crystal & space group & system & method & result \\
\hline
triclinic C5H9F4Hg2NO2 & P1 & - & rVV10 & cell volume per atom 10.5 Å³/atom \\
rhombohedral ordered Ba0.25Sr0.75Pd2 & R3m & - & r2SCAN meta-GGA & ratio of absorption cross-section to particle volume for a small sphere suspended in water at wavelengths of 400 to 700 nm 19 μm²/μm³; ratio of absorption cross-section to particle volume for a small sphere suspended in water at wavelengths of 700 to 1350 nm 4.4 μm²/μm³ \\
Sr2NbMoO6 & Fm-3m & - & r2SCAN+U shifted to the HSE06 gap & optical absorption coefficient for vertical transitions at a wavelength of 589 nm 0.14 per μm; photovoltaic efficiency limit of a 0.5 μm film from direct optical transitions 6.3 % \\
triclinic CuPH2Se4 & P1 & - & r2SCAN shifted to the HSE06 gap & n∞ 2.57; optical dielectric constant 6.60; refractive index n (λ = 589 nm) 2.94; Δn (long-wavelength limit) 0.153; double refraction for 589 nm light 0.311; lowest photon energy with direct absorption coefficient α_dir ≥ 1 μm⁻¹ 2.35 eV \\
hexagonal Hf6MnGe2 & P-62m & - & r2SCAN meta-GGA & Ge 4p orbital occupancy per atom 3.1; band center ε_4p − EF of occupied Ge states -2.87 eV \\
Pt3Sn2Ge2 & C2/m & - & r2SCAN meta-GGA & cell volume per atom 19.8 Å³/atom \\
monoclinic Na5GaGe2 & P21/m & - & HSE06 + spin-orbit coupling & intrinsic electrical conductivity in the most conductive direction divided by the relaxation time at 300 K 0.0014 ×10¹⁸ per Ω m s; intrinsic electrical conductivity in the most conductive direction divided by the relaxation time at 600 K 0.16 ×10¹⁸ per Ω m s; intrinsic electrical conductivity in the most conductive direction divided by the relaxation time at 900 K 0.97 ×10¹⁸ per Ω m s; undoped conductivity-to-relaxation-time ratio in the second most conductive principal direction at 300 K 0.0014 ×10¹⁸ per Ω m s; undoped conductivity-to-relaxation-time ratio in the second most conductive principal direction at 600 K 0.15 ×10¹⁸ per Ω m s; undoped conductivity-to-relaxation-time ratio in the second most conductive principal direction at 900 K 0.85 ×10¹⁸ per Ω m s \\
Pt2ZnSi2 & C2/m & (110) surface, 16.5 Å film & r2SCAN meta-GGA & N(E) within ~0.2 eV of EF 0.244 states/eV per atom \\